[vdW-DF-cx] cubic Ba2 O6 Sb1 Sn1 in Fm-3m, cubic: unit cell volume = 603.3 Å³, number of atoms in the cell = 40, volume per atom = 15.08 Å³
[DFT-PBEsol] tetragonal Hf1 O8 Zr3 in I-42m, tetragonal: unit cell volume = 264.5 Å³, number of formula units Z = 2, volume per atom = 11.02 Å³
[DFT-r2SCAN] CoNiPd in Imm2: unit cell volume = 73.38 Å³, number of formula units Z = 2
[DFT-r2SCAN] orthorhombic Ni4 Sc1 Si3 in Cmc2₁, orthorhombic: unit cell volume = 2030 Å³, number of formula units Z = 20, volume per atom = 12.69 Å³
[GFN1-xTB (tight binding)] orthorhombic C1 N1 Ti2 in Pmm2, orthorhombic: unit cell volume = 40.87 Å³, number of formula units Z = 1
[DFT-r2SCAN] tetragonal Co1 Ga5 Tb1 in P4/mmm, tetragonal: unit cell volume (7 atoms) = 118.5 Å³, volume per atom = 16.93 Å³
[DFT-r2SCAN] defect chalcopyrite mercury selenogallate in I-4, tetragonal: unit cell volume = 366.3 Å³, number of atoms in the cell = 14
[optB88-vdW] orthorhombic ordered Ge₁.₅Sn₁.₅N₄ in Imm2, orthorhombic: unit cell volume (28 atoms) = 348.1 Å³